BaYCu2Pb2 (P-3m1) was studied in DFT (LDA), where its unit cell volume equals 147.3 Å³ and its number of atoms in the cell equals 6.
Within DFT-HSE06, Li4CaSeS2 (R-3m, rhombohedral) is found to have a cell volume (hexagonal axes) of 434.4 Å³, a number of atoms in the cell of 24 and a volume per atom of 18.10 Å³.
Within DFT-PBEsol, hcp elemental cadmium is found to have a volume of the conventional unit cell (2 atoms) of 41.78 Å³ and a volume per atom of 20.89 Å³.
Within DFT-PBEsol, Co5Si (P-62m, hexagonal) is found to have a unit cell volume of 61.71 Å³, a number of atoms in the cell of 6 and a volume per atom of 10.28 Å³.
Within DFT (LDA), zirconium disulphide (ZrS2) (Fd-3m, cubic) is found to have a cell volume V (Z = 16) of 1047 Å³ and a volume per atom of 21.82 Å³.
Within DFT-PBEsol, VWPd2 (Cmmm, orthorhombic) is found to have a unit cell volume of 114.3 Å³, a number of formula units Z of 2 and a volume per atom of 14.28 Å³.
PtAuGa2 (Pmc2_1, orthorhombic) was studied in SevenNet-0 (machine-learned potential) (remark: doubtful: it relaxed to a cell whose proportions differ from the given one's by over 8%), where its volume of the unit cell (Z = 2) equals 140.6 Å³ and its volume per atom equals 17.57 Å³.
Within DFT-HSE06, Cd8S6TeSe (Pm, monoclinic) is found to have a unit-cell volume of 432.0 Å³, a number of formula units Z of 1 and a volume per atom of 27.00 Å³.